DFT-r2SCAN gives Y2MgRu (Pnma, no. 62) a nearest neighbours (Y–Ru) of 2.78 Å and a nearest neighbours (Mg–Ru) of 2.80 Å.
r²SCAN+rVV10 with HSE06 band edges predicts that a K monovacancy in K2GeAs2 (Ibam, no. 72) (Δμ at the growth limit of lowest defect ΔHf) (remark: further charges may be stable) has a formation energy with Fermi level in mid gap of 0.84 eV.
r²SCAN+U+rVV10 gives RbAg2VBr6 (P1, no. 1) an energy above hull of 70 meV/atom and a density of 4.79 g/cm³.
DFT-r2SCAN gives WTcIr2 (Cmcm, no. 63) an absorption of a small sphere in water (400 to 700 nm) of 5.9 μm²/μm³ and an absorption of a small sphere in water (700 to 1350 nm) of 4.2 μm²/μm³.